DFT results

crystal, space group, theory, result
Zr3W2, "I4/mmm, tetragonal", r2SCAN meta-GGA, volume of the conventional unit cell (10 atoms) 197.9 Å³; volume per atom 19.79 Å³
VO(OH), Pna21, r2SCAN meta-GGA, volume of the conventional unit cell (Z = 4) 131.5 Å³
ZnLa2TiO6, "R-3, rhombohedral", SevenNet-l3i5 (machine-learned potential), volume of the conventional unit cell (hexagonal axes) 378.7 Å³; number of formula units Z 3; volume per atom 12.62 Å³
Zr4S6SeTe, "P3m1, trigonal", rev-vdW-DF2, volume of the conventional unit cell (12 atoms) 283.3 Å³; volume per atom 23.61 Å³